Simulation summary

A15 Mo₃Al (Pm-3n) by MACE-MPA-0 (a learned potential that was trained on PBE), at its own relaxed structure and not DFT's -> unit cell volume (Z = 2) 122.6 Å³